First-principles data

Formula & Space group & System & Method & Remark & Result \\
\hline
OScZr$_{3}$ & Pm-3m, #221 & - & r²SCAN & - & density of states at the Fermi level 1.02 per eV per atom \\
ordered Mg$_{0.5}$Zn$_{0.5}$Se & Pmc2$_{1}$, #26 & - & r²SCAN & - & one-dimensional root-mean-square displacement of magnesium at 0 K 6.0 pm; one-dimensional root-mean-square displacement of magnesium at room temperature 12.0 pm; one-dimensional root-mean-square displacement of zinc at 0 K 5.0 pm; one-dimensional root-mean-square displacement of zinc at room temperature 12.0 pm; one-dimensional root-mean-square displacement of selenium at 0 K 4.4 pm; one-dimensional root-mean-square displacement of selenium at room temperature 10.7 pm \\
amorphous Cu–B–P (56 at.% Cu, 22 at.% B and 22 at.% P) & - & - & r²SCAN & a learned potential made the glass & ρ 5.94 g/cc \\
tolovkite (IrSbS) & P213 & holes & HSE06 + SOC & - & absolute Seebeck coefficient S(T = 600 K) at doping level N = 1e+18 cm⁻³ 638 μV K⁻¹; absolute Seebeck coefficient S(T = 600 K) at doping level N = 1e+19 cm⁻³ 440 μV K⁻¹; absolute Seebeck coefficient S(T = 600 K) at doping level N = 1e+20 cm⁻³ 248 μV K⁻¹; absolute Seebeck coefficient S(T = 600 K) at doping level N = 1e+21 cm⁻³ 92 μV K⁻¹ \\